DFT results

WC run on 24R-carborundum finished: cell volume (hexagonal axes) = 503.8 Å³, number of atoms in the cell = 48
DFT-r2SCAN run on Co3OsIr2 [P-62m] finished: cell volume (Z = 1) = 76.08 Å³
r2SCAN+rVV10 run on NbNi3Al4 [Pm] finished: cell volume = 105.8 Å³, number of formula units Z = 1, volume per atom = 13.23 Å³
GAM run on SrCuRuGe2 [I-4m2] finished: cell volume = 196.1 Å³, number of atoms in the cell = 10
DFT-r2SCAN run on SrCaNbZrO6 [F-43m] finished: cell volume = 541.2 Å³, number of atoms in the cell = 40
RPBE run on RbLiS [P4/nmm] finished: cell volume = 155.0 Å³, number of formula units Z = 2, volume per atom = 25.84 Å³
DFT (LDA) run on MoIr2Cu [I4/mmm] finished: cell volume (8 atoms) = 107.7 Å³
r2SCAN-L run on VIrAl2 [P4/mmm] finished: cell volume = 55.89 Å³, number of formula units Z = 1, volume per atom = 13.97 Å³
DFT-HSE06 run on chalcopyrite AgGaS2 [I-42d] finished: cell volume = 347.3 Å³, number of atoms in the cell = 16
r2SCAN+rVV10 run on iron trihydroxide [Cc] finished: cell volume = 206.1 Å³, number of atoms in the cell = 28
PET-OMat-S (machine-learned potential) run on Sn2GeSiO8 [Cmm2] finished: cell volume (24 atoms) = 256.0 Å³, volume per atom = 10.67 Å³
DFT (LDA) run on Mg4HgTe5 [Imm2] (remark: doubtful: the cell isn't fully relaxed) finished: cell volume = 665.0 Å³, number of formula units Z = 2
DFT-r2SCAN run on CoPdGe2Si2 [R3m] finished: cell volume (hexagonal axes, Z = 3) = 272.5 Å³, volume per atom = 15.14 Å³
r2SCAN+rVV10 run on sodium tetrachlorozincate [I-42d] finished: cell volume = 693.6 Å³, number of atoms in the cell = 28, volume per atom = 24.77 Å³
DFT-PBEsol run on niobium(III) nitride [I4_1md] finished: cell volume (Z = 4) = 86.76 Å³, volume per atom = 10.84 Å³
DFT-PBE run on NiCuAl4 [P4/mmm] finished: cell volume (6 atoms) = 94.81 Å³
DFT-r2SCAN run on CaAg5In7 [Imm2] finished: cell volume (Z = 2) = 568.1 Å³
DFT (LDA) run on Bi4PO4I [C2/m] finished: cell volume = 383.2 Å³, number of formula units Z = 2, volume per atom = 19.16 Å³
DFT-r2SCAN run on Ti6In2Si [P-62m] finished: cell volume (Z = 1) = 162.8 Å³, volume per atom = 18.09 Å³
DFT-PBE run on LiCrVCl6 [P-31c] finished: cell volume = 358.9 Å³, number of atoms in the cell = 18, volume per atom = 19.94 Å³
DFT-r2SCAN run on PdNi2Al [P4/mmm] finished: cell volume = 48.87 Å³, number of formula units Z = 1
Stillinger-Weber (force field) run on Zn6STe5 [P3m1] finished: cell volume = 321.7 Å³, number of formula units Z = 1
DFT-r2SCAN run on BaIr3Ga2 [P6/mmm] finished: cell volume = 110.2 Å³, number of formula units Z = 1, volume per atom = 18.36 Å³
PET-OMat-S (machine-learned potential) run on Au5In [P4/mmm] finished: cell volume = 113.7 Å³, number of atoms in the cell = 6, volume per atom = 18.96 Å³
DFT-PBEsol run on InAlO3 [R32] finished: cell volume (hexagonal axes, 30 atoms) = 317.7 Å³, volume per atom = 10.59 Å³
DFT-r2SCAN run on CsInH4 [I41/amd] finished: cell volume = 499.9 Å³, number of atoms in the cell = 24
PET-MAD-S 1.6 (machine-learned potential) run on BaCaLi2Zn2 [P-3m1] finished: cell volume = 162.2 Å³, number of atoms in the cell = 6
PET-OMat-S (machine-learned potential) run on dinickel boride [Fm-3m] finished: cell volume (12 atoms) = 114.2 Å³
r2SCAN+rVV10 run on Y5GaSe4 [I4/m] finished: cell volume (Z = 2) = 484.2 Å³, volume per atom = 24.21 Å³
r2SCAN+rVV10 run on Ti2Cd3 [P-3m1] finished: cell volume = 96.35 Å³, number of formula units Z = 1, volume per atom = 19.27 Å³
DFT-r2SCAN run on LiMnRuAs [Cmme] finished: cell volume = 222.9 Å³, number of atoms in the cell = 16, volume per atom = 13.93 Å³
DFT-PBEsol run on CsS3Cl [R3m] finished: cell volume (hexagonal axes) = 585.0 Å³, number of atoms in the cell = 15, volume per atom = 39.00 Å³